{"compound": "trigonal ZrRuI6", "space_group": "P31m", "system": "T/K = 600", "method": "r2SCAN+rVV10", "κL along a [W/(m K)]": 0.25, "b-direction phonon thermal conductivity kph [W/(m K)]": 0.25, "LTC along the c-axis [W/(m K)]": 1.4}
{"compound": "cubic sodium auride", "space_group": "Fm-3m", "method": "r2SCANh", "remark": "without LO-TO splitting", "top zone-centre optical mode [cm^-1]": 149}
{"compound": "Pm-3m CsBr(110) on Pm-3m CsAu(110)", "method": "r2SCAN+rVV10", "work of separation [J m⁻²]": 0.527, "shortest distance across the interface [angstrom]": 3.68, "interface dipole [eV]": 0.251}
{"compound": "tetragonal Pd4Ag3Ga", "space_group": "I4/mmm", "method": "r2SCAN", "ratio of absorption cross-section to particle volume for a small sphere suspended in water at wavelengths of 400 to 700 nm [μm²/μm³]": 21, "ratio of absorption cross-section to particle volume for a small sphere suspended in water at wavelengths of 700 to 1350 nm [μm²/μm³]": 5.0}
{"compound": "monoclinic KGe(CO3)(PO4)", "space_group": "P21", "method": "r2SCAN", "electron effective mass along b [m_0]": 0.55, "electron m* at 12° relative to the c axis [m_0]": 0.92, "CB effective mass me* at 12° from the a* direction [m_0]": 1.0}
{"compound": "monoclinic CsNp2F8", "space_group": "C2/m", "method": "r2SCAN+U", "ΔHf [eV/atom]": -3.90}
{"compound": "trigonal Ba3SrNb2O9", "space_group": "P-3m1", "system": "+3% uniaxial deformation along [11-20]", "method": "HSE06", "calculated Eg^dir [eV]": 4.385}
{"compound": "rhombohedral Mg2Au4ZnIn", "space_group": "R-3m", "method": "r2SCAN", "avg. Bader vol. (Mg) [Å3]": 5.6, "avg. Bader vol. (Au) [Å3]": 24.8, "avg. Bader vol. (Zn) [Å3]": 12.3, "avg. Bader vol. (In) [Å3]": 17.6}
{"compound": "cubic Cs4Cl3Br", "space_group": "Pm-3m", "system": "neutral bromine-on-chlorine antisite (BrCl), simulation box of 32 atoms", "method": "GW (G₀W₀@r2SCAN)", "calculated largest spacing between adjacent energy levels near the Fermi level [eV]": 7.065, "calculated energy gap between occupied and unoccupied states [eV]": 7.065}
{"compound": "orthorhombic Li3Rh2Zn", "space_group": "Fddd", "method": "r2SCAN", "4d-projected local density of states at the Fermi level per eV per rhodium atom": 0.75, "3d-projected local density of states at the Fermi level per eV per zinc atom": 0.013}
{"compound": "monoclinic LiNO2·H2O", "space_group": "P21/c", "method": "r2SCAN+rVV10 and r2SCAN", "wavenumber of the most intense infrared band [cm^-1]": 3365, "integrated intensity of the strongest infrared absorption band [km/mol]": 1740, "total infrared absorption intensity [km/mol]": 5523, "max. polar LO freq. [cm^-1]": 3473}
{"compound": "monoclinic Cs3RbAg2Sb2", "space_group": "Pm", "method": "r2SCAN+rVV10", "electric field gradient Vzz at Rb [×10²¹ V/m²]": -1.36, "ηQ(Rb)": 0.79, "magnitude of CQ(Rb) [MHz]": 4.40, "highest ν_NQR(Rb) [MHz]": 2.42, "electric field gradient Vzz at Ag [×10²¹ V/m²]": -19.5, "ηQ(Ag)": 0.01}